{"compound": "LaScO2S", "space_group": "P4mm", "method": "r²SCAN", "NLO coefficient d_powder [pm/V]": 9.27, "maximum SHG coefficient d for parallel pump and harmonic polarizations [pm/V]": 18.8, "Miller's delta [pm/V]": 0.188}
{"compound": "1:2 ordered perovskite barium calcium niobate", "system": "conduction electrons", "method": "HSE06+SOC", "thermoelectric power (TEP) at room temperature with doping of 1e+18 per cubic centimetre [μV/K]": -527, "thermoelectric power (TEP) at room temperature with doping of 1e+19 per cubic centimetre [μV/K]": -337, "thermoelectric power (TEP) at room temperature with doping of 1e+20 per cubic centimetre [μV/K]": -197, "thermoelectric power (TEP) at room temperature with doping of 1e+21 per cubic centimetre [μV/K]": -95}
{"compound": "HfAuIn", "space_group": "I4/mmm", "method": "r²SCAN", "magnitude of C_Q(In) [MHz]": 299, "max. NQR freq. (In) [MHz]": 49.9}
{"compound": "Sb4STe5", "system": "neutral Te vacancy defect (site 5 of 5) in a sheet, 20-atom supercell, elemental reference states", "method": "GGA-PBEsol", "formation energy [eV]": 1.19}
{"compound": "SrAg10In2", "space_group": "Fmmm", "method": "r²SCAN", "plasma frequency ω_p [eV]": 5.25, "√⟨v_F²⟩ [×10⁵ m/s]": 8.70, "resistivity–mean free path product (ρλ) [×10⁻¹⁶ Ω m²]": 16.3, "ω_p,min [eV]": 4.90, "maximum Drude plasma frequency [eV]": 5.56, "product of resistivity and electron mean free path along the most favourable axis [×10⁻¹⁶ Ω m²]": 14.7}
{"compound": "La2Au3SnGe4", "space_group": "P-4m2", "method": "r²SCAN", "real permittivity ε′ at 633 nm": -4.5, "imaginary permittivity ε″ at 633 nm": 25}
{"compound": "orthorhombic TiSi(001) contact to tetragonal InGaSb2(100) [zincblende (110)]", "method": "r2SCAN+rVV10 with HSE06 band edges", "remark": "this method failed a lab check: a barrier's change between two metals on one substrate", "φ_Bn [eV]": -0.13, "φ_Bp [eV]": 0.24}
{"compound": "La2YFe3Si6", "space_group": "C2/m", "method": "r²SCAN", "N(E) within ~0.4 eV of E_F [states/eV per atom]": 0.703, "highest Γ-point phonon frequency of the simulation cell [cm^-1]": 387.2, "mixing energy relative to LaFeSi2 and YFeSi2 in the R-3m structure [meV per atom]": 14.21}
{"compound": "PdSbSe4", "space_group": "C2/m", "method": "r2SCAN+rVV10", "shear modulus G [GPa]": 13.2, "modulus of elasticity in tension [GPa]": 35.7, "Poisson's coefficient ν": 0.35, "density [g/cm3]": 6.37, "hydrostatic bulk modulus [GPa]": 33.7, "universal anisotropy index A^U": 4.7}
{"compound": "zircon-type ScAsO4", "space_group": "I41/amd", "system": "(100) surface, ending in O over ScAsO2", "method": "r²SCAN", "specific surface energy [J m-2]": 0.69}
{"compound": "MgNiRh2", "space_group": "I-4m2", "method": "r²SCAN", "maximum ρλ over the transport axes [×10⁻¹⁶ Ω m²]": 17.6}
{"compound": "Fe3Al2Ge3", "space_group": "P-1", "method": "r²SCAN", "net spin moment [Bohr magnetons per atom]": 0.00}
{"compound": "nickel thiogallate (NiGa2S4)", "space_group": "P-3m1", "system": "calculated at 300 K", "method": "r2SCAN+rVV10", "median mean free path of heat-carrying phonons [nm]": 76, "median heat-carrier speed [km s⁻¹]": 2.8, "median heat-carrier lifetime [ps]": 24}
{"compound": "Sr2Ir3Zn2", "space_group": "C2/m", "method": "r²SCAN", "density of states at the Fermi level with spin-orbit coupling [per eV per atom]": 0.36}
{"compound": "CdInPuCl6", "space_group": "P-31c", "method": "r2SCAN+rVV10", "net spin moment [Bohr magnetons per atom]": 0.56}
{"compound": "Ba2Cu4Sn3Bi", "space_group": "P-4m2", "method": "r²SCAN", "lattice constant a [Å]": 4.706, "cell parameter along the c axis [Å]": 10.88, "density [g/cm3]": 7.541, "avg. NN distance r_NN [Å]": 2.863, "minimum distance from Ba to its nearest neighbors [Å]": 3.502, "first-shell Ba bond distance (max.) [Å]": 3.870}
{"compound": "niobium(IV) oxide (NbO2)", "space_group": "R3m", "method": "PBEsol+DMFT", "largest long-lived d-shell local moment in the paramagnetic state [μ_B]": 0.310, "largest instantaneous d-shell moment m_inst [μ_B]": 1.491, "quasiparticle mass renormalization": 1.303}
{"compound": "Cu10AlIn", "space_group": "P-62m", "system": "-2% biaxial strain in the (0001) plane", "method": "r²SCAN", "lattice constant a [Å]": 4.419, "cell parameter along the c axis [Å]": 8.610, "density [g/cm3]": 8.864, "avg. NN distance r_NN [Å]": 2.535, "minimum distance from Cu to its nearest neighbors [Å]": 2.522, "first-shell Cu bond distance (max.) [Å]": 2.683}
{"compound": "Au5Zn", "space_group": "P4/mmm", "method": "r²SCAN", "shear modulus G [GPa]": 18.7, "modulus of elasticity in tension [GPa]": 53.9, "Poisson's coefficient ν": 0.44, "density [g/cm3]": 17.2, "hydrostatic bulk modulus [GPa]": 147, "universal anisotropy index A^U": 1.5}
{"compound": "RhAsTe", "system": "(001)-oriented slab, thickness ~12 Å, Sb replacing the outermost As atoms", "method": "r²SCAN", "EA [eV]": 4.61}
{"compound": "SrB4S7", "space_group": "Pmn21", "method": "r²SCAN", "elastic constant C44 [GPa]": 46.0, "elastic constant C55 [GPa]": 56.0, "elastic constant C66 [GPa]": 54.9}
{"compound": "NbRuIrCo", "space_group": "Pmmm", "system": "-0.8% (001) biaxial strain", "method": "MACE-MPA-0 (machine-learned potential)", "frequency of the lowest Γ-point optical mode (negative values denote imaginary frequencies) [cm^-1]": 112.5}
{"compound": "Rb2Cu3InF12", "space_group": "C2/m", "method": "r²SCAN", "hull distance [meV per atom]": 15, "crystal binding energy relative to isolated atoms [eV/atom]": 3.78, "density [g/cm3]": 4.23}
{"compound": "double perovskite Ba2ScNbO6", "method": "r²SCAN", "elastic constant C11 [GPa]": 296, "elastic constant C12 [GPa]": 92.5, "elastic constant C44 [GPa]": 99.9}